Simulation summary

Ca2PdAu [P4/mmm] by r²SCAN -> number of 4d electrons per palladium atom in filled states 9.7, centroid of the occupied Pd 4d PDOS (EF = 0) -2.76 eV, number of 5d electrons per gold atom in filled states 9.8, centroid of the occupied Au 5d PDOS (EF = 0) -4.80 eV